hexagonal RbSnBi in P63mc, hexagonal; DFT-LDA; conventional cell volume: 227.5 Å³; number of atoms in the cell: 6; volume per atom: 37.91 Å³
tetragonal Cu2Au3 in I4/mmm, tetragonal; r²SCAN; volume of the conventional unit cell: 151.5 Å³; number of formula units Z: 2
tetragonal ZnSnO2 in P4mm, tetragonal; rev-vdW-DF2; volume of the unit cell: 69.05 Å³; number of atoms in the cell: 4
orthorhombic TiMo5 in Cmmm, orthorhombic; r²SCAN; volume of the unit cell: 187.1 Å³; number of atoms in the cell: 12
rhombohedral Ar4CsKTe in R3m, rhombohedral; r²SCAN; volume of the unit cell (hexagonal axes, 21 atoms): 1041 Å³
hexagonal Zr3IrNi2Zn3 in P-62m, hexagonal; BEEF-vdW; unit cell volume: 147.6 Å³; number of formula units Z: 1; volume per atom: 16.40 Å³
orthorhombic NiBiSe in Pmn21, orthorhombic; rVV10; unit cell volume: 131.7 Å³; number of atoms in the cell: 6
zinc-blende InP in F-43m, cubic; r²SCAN; volume of the unit cell: 205.8 Å³; number of formula units Z: 4